First-principles data

Compound  Symmetry  Case  Theory  Remark  Result
YHfTaB6  P6mm  spin-orbit: if heavy  Ziman's formula (on r²SCAN's electron-phonon coupling, with PBEsol's spin-orbit correction)  -  (1/ρ)(dρ/dT) of the phonon-limited resistivity at 300 K in r2SCAN with any SOC correction 0.508 % per K
ZrZn₂Sn(110) surface  #123  -  DFT-r2SCAN  -  surface energy γ 1.11 J m⁻²
Ba₃(SeO₃)₂I₂  #15  -  DFT-r2SCAN  -  formation energy per atom -2.07 eV/atom
AgAl₃As₂Se₂  #115  at 600 K  DFT-r2SCAN  -  median heat-carrier speed in the most thermally conductive direction 1.6 km s⁻¹; median phonon scattering time for heat-carrying modes in the direction of best heat conduction 2.5 ps
CuAu-ordered GaAs₀.₅P₀.₅  -  H at an interstitial site, in the growth that favours it most  r²SCAN with HSE06 band edges  -  E_form (EF at midgap) 2.16 eV
gallium mononitride  -  In substitutional on Ga complexed with a F substitutional on N  DFT-HSE06  -  metastable double donor level (2+/+) above Ev 2.51 eV; metastable double donor level (2+/+) below Ec 0.68 eV; metastable donor level (+/0) above Ev 2.19 eV; metastable donor level (+/0) below Ec 1.01 eV
Sr2LaZn3  Cmmm  -  DFT-r2SCAN  -  ε2 at 3 eV excluding the intraband (Drude) term 5.6; ε2 at 5 eV excluding the intraband (Drude) term 4.4
zircon lutetium vanadate  -  W substitutional on Lu, 1 in 6  r²SCAN+D3(BJ)-ATM  -  ΔE_sub 7.73 eV
NiIn6  P4/mmm  -  DFT-r2SCAN  -  spectral extent of optical hyperbolicity 0.00 eV; mean imaginary part of the interband dielectric function from 800 to 2500 nm 69
PdIrO₄(10-1) surface  #10  -  DFT-r2SCAN  on (10−1), next to O and Pd  EFS(H₂ dissociation, adjacent fragments, r²SCAN) -1.84 eV
Zr₂Pd₂AlBi  #122  -  DFT-HSE06  -  calculated band gap Eg 0.70 eV
Re₂CoAl₃  #123  -  MACE-MPA-0 (machine-learned potential)  -  Hill-averaged shear modulus GH 55.79 GPa; VRH-averaged elastic modulus E 154.4 GPa; C11 234.8 GPa; C12 216.4 GPa; C13 197.8 GPa; C33 303.8 GPa